compound  space group  theory  volume of the unit cell [Å³]  number of formula units Z
TaSi2C3  P3m1  GGA-PBEsol  69.46  1